Calculated properties

Formula; Functional; C44 [GPa]; C55 [GPa]; C66 [GPa]; C15 [GPa]; C25 [GPa]; C35 [GPa]
Péligot's salt (KCrO₃Cl); r2SCAN; 8.4; 3.3; 8.3; 2.9; 1.3; -0.2